La3Au2Ga4 (C2/m)
functional: r²SCAN
hyperbolic bandwidth: 0.00 eV
absorptive part ε$_{2}$ of the interband dielectric function averaged from 800 to 2500 nm: 33